First-principles data

At the GGA-PBE level, InPS4 (No. 82) shows a unit cell volume of 312.8 Å³ and a number of atoms in the cell of 12.
At the r2SCAN+rVV10 level, NaSbCl2F4 (No. 2) shows a unit cell volume (Z = 1) of 159.0 Å³ and a volume per atom of 19.88 Å³.
At the r2SCAN+U level, CrTiO4 (I-4) shows a unit-cell volume of 479.5 Å³ and a number of formula units Z of 8.
At the GGA-PBEsol level, cobalt monoboride (No. 141) shows a conventional cell volume (16 atoms) of 121.6 Å³.
According to revTPSS, L12 titanium trialuminide has a unit-cell volume (4 atoms) of 61.50 Å³.
According to r²SCAN, Cd3Zn2S5 (No. 119) has a cell volume V of 458.7 Å³ and a number of formula units Z of 2.
According to r2SCAN+rVV10, Y2Mn3P4 (Cmce) has a unit cell volume of 606.6 Å³, a number of atoms in the cell of 36 and a volume per atom of 16.85 Å³.
At the DFT-LDA level, Sc2Ge2S5 (P-3m1) shows a unit cell volume (Z = 1) of 174.4 Å³.
According to SevenNet-l3i5 (machine-learned potential), Na3Ag2F5 (No. 166) has a volume of the conventional unit cell (hexagonal axes, Z = 3) of 420.4 Å³.
At the GFN1-xTB (tight binding) level, Ga7P4As3 (No. 160) shows a cell volume V (hexagonal axes) of 968.8 Å³ and a number of atoms in the cell of 42.
According to PET-OMat-S (machine-learned potential), Ir4Cd (No. 166) has a unit cell volume (hexagonal axes, Z = 3) of 230.9 Å³.
At the DFT-LDA level, AgAl7 (P4/mmm) shows a volume of the unit cell of 126.8 Å³ and a number of formula units Z of 1.